Calculated properties

Zr₄CN₃ (Cmmm, No. 65) was studied in SevenNet-l3i5 (machine-learned potential), where its cell volume (Z = 2) equals 200.3 Å³. Within DFT (r2SCAN), the W-Ni-Rh compound WNi₆Rh (I4/mmm, No. 139) is found to have a cell volume of 185.0 Å³ and a number of formula units Z of 2. rocksalt CsF was studied in r²SCAN+rVV10, where its cell volume (8 atoms) equals 210.6 Å³ and its volume per atom equals 26.32 Å³. Within DFT (PBEsol), Pt3ZnPbSb (Amm2) is found to have a cell volume of 465.0 Å³ and a number of atoms in the cell of 24.